{"formula": "Cs3K(NO3)2", "sg": "P-3m1", "xc": "r2SCAN", "Neel temperature [K]": 11, "mean field temperature [K]": 18, "Curie Weiss temperature [K]": -17, "magnon bandwidth [meV]": 9.2, "fastest magnon speed [km/s]": 4.1, "slowest magnon speed [km/s]": 2.7}